Simulation summary

Compound	Space group	Theory	Remark	Result	observed
In2SiF6	Fmmm, no. 69	r2SCAN+rVV10	-	hull distance 0.0 meV atom⁻¹; crystal binding energy relative to isolated atoms 4.49 eV/atom; mass per unit volume 4.35 g/cm3	-
Pa2VO6	Pnnm, no. 58	r2SCAN	-	hull distance 80 meV atom⁻¹; crystal binding energy relative to isolated atoms 7.29 eV/atom; mass per unit volume 7.50 g/cm3; energy of formation including the spin-orbit interaction -3.485 eV/atom	-
HfP2S8	P-4n2, no. 118	r2SCAN+rVV10	-	hull distance 3 meV atom⁻¹; crystal binding energy relative to isolated atoms 4.14 eV/atom; mass per unit volume 2.99 g/cm3; energy of formation including the spin-orbit interaction -0.651 eV/atom	-
Ba3NiSb2O9	P-3m1, no. 164	r2SCAN+U	-	hull distance 0.0 meV atom⁻¹; mass per unit volume 6.99 g/cm3; energy of formation including the spin-orbit interaction -2.338 eV/atom	Ba3NiSb2O9 (hexagonal elpasolite, P63mc): density = 6.64 g/cm³
Cs2Cu2SeS	Amm2, no. 38	r2SCAN+rVV10	-	hull distance 2 meV atom⁻¹; crystal binding energy relative to isolated atoms 3.46 eV/atom; mass per unit volume 4.09 g/cm3	-
CuGaTe4Cl4	P21/c	r2SCAN+rVV10	-	hull distance 0.0 meV atom⁻¹; crystal binding energy relative to isolated atoms 2.98 eV/atom; mass per unit volume 4.49 g/cm3; energy of formation including the spin-orbit interaction -0.732 eV/atom	-
C26H14Cl2N2O4	P-1	r2SCAN+rVV10	-	hull distance 372 meV atom⁻¹; crystal binding energy relative to isolated atoms 5.40 eV/atom; mass per unit volume 1.61 g/cm3	-
Eu5O4(SeO3)2Br3	C2/m	r2SCAN	One compound that might be among its lowest competing phases, Eu2O2(SeO3) (structure by analogy, space group Aem2, with 32 atoms in its primitive cell), went uncalculated, so the energy above the hull may be too low	hull distance 0.0 meV atom⁻¹	-
K3Pu3GeS8	R-3m, no. 166	r2SCAN+rVV10	-	hull distance 90 meV atom⁻¹; crystal binding energy relative to isolated atoms 4.44 eV/atom; mass per unit volume 4.81 g/cm3; energy of formation including the spin-orbit interaction -1.603 eV/atom	-
MnSnF4	P-1, no. 2	r2SCAN+U	-	hull distance 18 meV atom⁻¹; mass per unit volume 4.73 g/cm3; energy of formation including the spin-orbit interaction -2.662 eV/atom	-
NiSnF6	C2/m, no. 12	r2SCAN+U	-	hull distance 12 meV atom⁻¹; mass per unit volume 4.32 g/cm3; energy of formation including the spin-orbit interaction -2.572 eV/atom	-
Ca2YbRuO6	P21/c, no. 14	r2SCAN	-	hull distance 0.0 meV atom⁻¹; crystal binding energy relative to isolated atoms 5.59 eV/atom; mass per unit volume 6.00 g/cm3; energy of formation including the spin-orbit interaction -2.654 eV/atom	-
CsAg2InBr6	R3, no. 146	r2SCAN+rVV10	-	hull distance 71 meV atom⁻¹; crystal binding energy relative to isolated atoms 2.82 eV/atom; mass per unit volume 5.08 g/cm3	-
Ba2Ge2Te5	Pna21, no. 33	r2SCAN+rVV10	-	hull distance 0.0 meV atom⁻¹; crystal binding energy relative to isolated atoms 3.82 eV/atom; mass per unit volume 5.69 g/cm3; energy of formation including the spin-orbit interaction -1.023 eV/atom	density = 5.76 g/cm³ (orthorhombic, directly measured)
Ni15Ti4O24	P-3m1, no. 164	r2SCAN+U	-	hull distance 0.0 meV atom⁻¹; mass per unit volume 5.57 g/cm3	-
K4Au2BiSb	Amm2	r2SCAN+rVV10	-	hull distance 1 meV atom⁻¹; crystal binding energy relative to isolated atoms 2.62 eV/atom; mass per unit volume 5.45 g/cm3; energy of formation including the spin-orbit interaction -0.519 eV/atom	-